Simulation summary

| formula | space group | case | functional | remark | result |
|---|---|---|---|---|---|
| cubic Sc2O3 | Ia-3 | F on O's site next to N on O's site | hybrid DFT (HSE06) | the host may rearrange around F_O–N_O(+5) | binding energy of the complex (Fermi level at the host's own trapped hole's level, positive if bound) -0.97 eV |
| K3Sc2VSe6 | C2/m | - | r²SCAN+rVV10 | - | size of the V NMR quadrupolar coupling CQ 9.01 MHz; highest-frequency V NQR line 1.93 MHz |
| Al2S2Se | Immm | - | DFT (PBEsol) | - | bulk elastic modulus 69 GPa |
| Cs1 Gd1 Hg1 Se3 | Cmcm, No. 63 | - | r²SCAN+rVV10 | - | separation of the two highest valence bands in the VBM spin channel 0.05 eV |
| F9 Nb1 Se1 | R3, No. 146 | - | DD-RSH-CAM with spin-orbit coupling | - | calculated bandgap 10.23 eV |
| TlNiF6 | R-3 | - | hybrid DFT (HSE06) | - | calculated min. direct gap 3.39 eV |
| La15 Ni8 O32 | Cm, No. 8 | - | r²SCAN+U | - | DOS(EF) 0.083 per eV per atom |
| Hf1 N4 Nb1 Ti2 | P2/m, No. 10 | - | DFT (r2SCAN) | - | 450 nm reflectance 53 %; 550 nm reflectance 81 %; 633 nm reflectance 88 %; 650 nm reflectance 88 % |
| Pr1 S3 Yb1 | Cmcm, No. 63 | 300 K | DFT (r2SCAN) | - | frequency below which phonons contribute 50% of κL 49 cm⁻¹; frequency below which phonons contribute 90% of κL 123 cm⁻¹ |
| ZrSiSe–1L InSe interface | - | - | r²SCAN+rVV10 | - | Wad (unrelaxed) 0.283 J/m2; interfacial separation d_int 3.24 Å; WF of the contact 4.87 eV; ΔE_vac on adding the sheet 0.0155 eV |
| Cl4 H2 K1 Rb1 | I422, No. 97 | - | r²SCAN-L | - | E_form -1.40 eV atom⁻¹ |
| Se1 Te2 | - | 2D sheet, two monolayers stacked with a 180° twist, tellurium above tellurium | PET-OMat-S+D3(BJ) (machine-learned potential) | - | adhesion energy between the two layers 0.411 J/m2 |
| Ag1 As2 Mn1 O7 | C2, No. 5 | - | r²SCAN+U | - | E_form -1.39 eV atom⁻¹ |
| Hf3ZrO8 | P-1 | Dy on Zr's site | r²SCAN with HSE06 band edges | 4f levels left out | (-/0) CTL above the VBM 0.76 eV; (-/0) CTL below the CBM 4.75 eV |
| Be2 Pd3 Ti1 | P4/mmm, No. 123 | - | DFT (r2SCAN) | - | unscreened Drude plasma frequency ħω_p 4.47 eV; minimum Drude plasma frequency over polarization directions 4.37 eV; ħω of the lowest plasmon 14.49 eV; Q_LSP (−ε′/ε″) at 633 nm 0.29; percentage of solar radiation absorbed by an opaque slab 40 %; fraction of daylight transmitted by a 10-nm-thick film 27 % |
| Au1 Bi1 Sr1 | P6_3mc, No. 186 | - | r²SCAN+rVV10 | - | stiffness coefficient c11 115 GPa; stiffness coefficient c12 62.3 GPa; stiffness coefficient c13 19.1 GPa; stiffness coefficient c33 48.1 GPa; stiffness coefficient c44 23.5 GPa |